DFT results

Q: What does r2SCAN with HSE06 band edges give for interstitial O in α-AgI3O8?
A: The number of unpaired spins in charge state +1 is 1, the number of unpaired spins in charge state 0 is 0.00, the number of unpaired spins in charge state -1 is 1 and the number of unpaired spins in charge state -2 is 0.00.

Q: What does DFT (r2SCAN) give for K2BiF8 (C2/m)?
A: The total magnetic moment per atom is 0.09 μB/atom.